* SnLa2O5 (space group C2/c, No. 15): BSE on r2SCAN O K-edge linear dichroism 1.13 Mb, E_CBM − E_peak for the first O K-edge XANES peak (BSE) -1.1 eV